Calculated properties

Task: estimate the r2SCAN result for SnGe2O4 (Pmc21).
Answer: volume of the unit cell (28 atoms) 385.6 Å³

Task: estimate the r2SCAN result for Ag2Al2S3Te (C2).
Answer: unit cell volume 372.4 Å³ and number of formula units Z 2